tetragonal NbRh2Zn in I4/mmm, no. 139
functional: DFT-PBEsol
volume: 14.3 Å³/atom

trigonal In5ScN6 in P31m, no. 157
functional: GFN1-xTB (tight binding)
C44: 18.42 GPa
νH: 0.348
longitudinal wave velocity of the polycrystalline aggregate: 4.177 km/s
transverse acoustic velocity vT in polycrystalline form: 2.018 km/s
elastic-constant Debye temperature TD: 276.4 K

SrTl (110) [Pm-3m] on a SrSnO3 (001) [Pnma] substrate
functional: r2SCAN+rVV10
shortest distance across the interface: 2.47 angstrom
interface dipole barrier: -0.98 eV

tetragonal MgNi4Sn6 in I-42m, no. 121, 119Sn Mössbauer spectrum
functional: DFT (r2SCAN)
site-averaged isomer shift δIS (CaSnO3 or SnO2 reference): 2.03 mm/s

monoclinic Ca2Pd3As2 in C2/m, no. 12
functional: DFT (r2SCAN)
EFG tensor eigenvalue Vzz for Ca: 1.91 ×10²¹ V/m²
electric field gradient asymmetry η at the calcium nucleus: 0.28
absolute value of the nuclear quadrupole coupling constant of calcium: 1.89 MHz
highest Ca NQR frequency: 0.401 MHz
EFG tensor eigenvalue Vzz for As: -10.4 ×10²¹ V/m²
electric field gradient asymmetry η at the arsenic nucleus: 0.38

monoclinic La2RhAuZn in P21/m, no. 11
functional: DFT (r2SCAN)
number of 5d electrons per lanthanum atom in filled states: 2.2
band center ε_5d − EF of occupied La states: -2.31 eV
number of 4f electrons per lanthanum atom in filled states: 0.2
band center ε_4f − EF of occupied La states: -2.03 eV
number of 4d electrons per rhodium atom in filled states: 8.3
band center ε_4d − EF of occupied Rh states: -2.64 eV

Pb2Se5 in P1
functional: r2SCAN with spin–orbit coupling
remark: The undoped crystal's own electrons and holes change the coefficient by 10 μV/K or more up to 10¹⁸ per cm³ at 300 K, up to 10¹⁹ at 600 K and up to 10²⁰ at 900 K, and the second set's often at heavier doping and lower temperature too. Those values, of which some even have their sign reversed, hang on the gap, and on giving electrons and holes the same relaxation time. r2SCAN usually makes a gap too narrow. HSE06 gives these bands a gap of 0.59 eV
intrinsic Seebeck coefficient at 300 K with DOS scattering: 3 μV K⁻¹
intrinsic Seebeck coefficient at 600 K with DOS scattering: -24 μV K⁻¹
intrinsic Seebeck coefficient at 900 K with DOS scattering: -85 μV K⁻¹

Ge2Sb2Te5 (0001) [P-3m1]/GeO2 (100) [P42/mnm] heterointerface
functional: r2SCAN+rVV10 with HSE06 band edges
VBO (Ge2Sb2Te5 − GeO2): 3.98 eV
CBO (Ge2Sb2Te5 − GeO2): 0.56 eV